Computed values

Formula & Symmetry & Theory & Remark & Result \\
\hline
BiCLa$_3$ & #62 & r2SCAN+rVV10 & - & hull distance 0.0 meV per atom; atomisation energy per atom 5.26 eV atom⁻¹; DOS at E$_F$ 0.35 per eV per atom; band-structure Sommerfeld coefficient γ$_{band}$ 4.15 mJ/(mol K²); ρ$_{calc}$ 7.52 g cm⁻³; DFT+SOC formation energy -0.666 eV atom⁻¹ \\
B2 ruthenium aluminide (RuAl) & - & r2SCAN & - & mean coefficient of linear thermal expansion at T = 300 K 7.606 ppm/K; Grüneisen constant γ at 300 K 1.803; constant-pressure heat capacity (Cp) at 300 K 45.76 J/(mol K); entropy at 298.15 K 50.40 J/(mol K) \\
CeZn5 & P6/mmm & r2SCAN & - & hull distance 0.0 meV per atom; atomisation energy per atom 2.21 eV atom⁻¹; DOS at E$_F$ 0.40 per eV per atom; band-structure Sommerfeld coefficient γ$_{band}$ 5.70 mJ/(mol K²); ρ$_{calc}$ 7.41 g cm⁻³ \\
In$_4$NiSr & #63 & r2SCAN & - & vibrational contribution to the entropy at 50 K 43.2 J/(mol K); vibrational contribution to the entropy at 100 K 112.8 J/(mol K); vibrational contribution to the entropy at 200 K 204.6 J/(mol K); vibrational contribution to the entropy at 298 K 262.2 J/(mol K); vibrational contribution to the entropy at 600 K 365.4 J/(mol K); vibrational contribution to the entropy at 1000 K 441.6 J/(mol K) \\
S$_2$SnTe$_2$Ti & #156 & PBEsol+DMFT & - & γ$_{el}$ 3.780 mJ/(mol K²) \\
V2FePt3 & Cmmm & PBEsol+DMFT & not the ground state & γ$_{el}$ 42.300 mJ/(mol K²) \\
Rb$_2$Sb$_2$Tl & #12 & r2SCAN+rVV10 & - & hull distance 44 meV per atom; atomisation energy per atom 2.34 eV atom⁻¹; DOS at E$_F$ 0.46 per eV per atom; band-structure Sommerfeld coefficient γ$_{band}$ 5.45 mJ/(mol K²); ρ$_{calc}$ 5.38 g cm⁻³; DFT+SOC formation energy -0.427 eV atom⁻¹ \\
AsAu$_2$Sb & #166 & r2SCAN & - & hull distance 113 meV per atom; atomisation energy per atom 2.99 eV atom⁻¹; DOS at E$_F$ 0.44 per eV per atom; band-structure Sommerfeld coefficient γ$_{band}$ 4.16 mJ/(mol K²); ρ$_{calc}$ 11.54 g cm⁻³; DFT+SOC formation energy 0.065 eV atom⁻¹ \\